intermetallic TiMo (Pm-3m)
functional: DFT-PBEsol
volume: 15.3 Å³ per atom

ferroelectric LiNbO3 (R3c), -0.8% uniaxial strain along [0001]
functional: DFT-PBEsol
lowest optical phonon at the zone centre (negative if imaginary): 148.3 cm⁻¹
mean electronic relative permittivity: 5.509
long-wavelength refractive index (mean over directions): 2.347
birefringence (extraordinary less ordinary index): -0.042
expt.: unstrained LiNbO3 (R3c): electronic permittivity = 4.5 (single crystal, at 1060 nm, square of refractive index at 1.06 um), refractive index = 2.29 (at 600 nm), size of the birefringence = 0.09 (single crystal, at 589 nm)

ZrHfSiI2 (P3m1)
functional: r²SCAN+rVV10, from the optical spectrum
plasma energy of the free electrons: 3.12 eV

zinc aluminum selenide (ZnAl2Se4) (I-4), neutral zinc vacancy (V_Zn), 35-atom simulation cell
functional: DFT-PBE
mean outward shift of the defect site's first shell of neighbours: -0.086 Å
largest shift of a host atom: 0.103 Å

CsHgAsS4 (I-4)
functional: r²SCAN+rVV10
formation energy: -0.49 eV per atom

InO(OH) (Pmn21)
functional: r²SCAN, of the electrons alone, at long wavelengths
refractive index: 1.963
birefringence: 0.015

Cr2MnCoP2 (Pmc21)
functional: DFT (r2SCAN)
magnetic moment: 0.00 μB per atom

DyBa2SbO6 (Fm-3m), temperature: 300
functional: DFT (r2SCAN)
lattice thermal conductivity in its best direction at 300 K by the Boltzmann equation in r2SCAN: 2.59 W/(m K)
mean lattice thermal conductivity with one isotope of each element at 300 K by the Boltzmann equation in r2SCAN: 2.60 W/(m K)
share of the heat-carrying phonons' scattering that is by four-phonon collisions at 300 K by the Boltzmann equation in r2SCAN: 16 %
free path beyond which half of the heat is carried at 300 K by the Boltzmann equation in r2SCAN: 3.5 nm

NbS2I2 (P-1)
functional: HSEsol
magnetic moment: 0.00 μB per atom

intermetallic MnFeCoRh (F-43m)
functional: DFT-PBE
calculated band gap: 0.00 eV

manganese iridium silicide (Mn3IrSi) (P2_13)
functional: DFT (r2SCAN)
density: 9.20 g/cm³
energy above competing phases: -22 meV/atom
cohesive energy: 4.78 eV/atom
states at Fermi level: 0.43 per eV per atom

potassium platinum silicide (KPtSi) (Pnma), wavelength: 633, thickness: 10
functional: DFT-PBEsol
least plasma energy over polarisations: 0.95 eV
ratio of the second-greatest to the greatest of the three principal plasma energies: 0.21
reflectance at 633 nm: 42 %
plasmonic quality −ε1/ε2 at 633 nm: 0.00
lightness L*: 62
redness a*: 14